DFT results

Formula & Space group & Functional & Result \\
\hline
CaPtN & Pmmm & r²SCAN+rVV10 & lowest optical phonon frequency ω_opt(Γ) 42 1/cm; maximum phonon frequency ω_max at the Gamma point (no NAC) 956 1/cm \\
RbPb₂Br₅ & I4/mcm & r²SCAN+rVV10 & lowest optical phonon frequency ω_opt(Γ) 31 1/cm; frequency of the highest optical mode at the Γ point (LO–TO splitting included) 153 1/cm; average polar-mode frequency ⟨ω⟩ 41 1/cm \\